Calculated properties

Calculations on the neutral W vacancy (V(W)) (site 1 of 3) in W7Mo5 (space group Cmmm, No. 65) (24-atom supercell) with DFT (PBEsol) yield a near-Fermi-level density of states (DOS, window half-width ≈ 0.4 eV) of 0.599 states/eV per atom.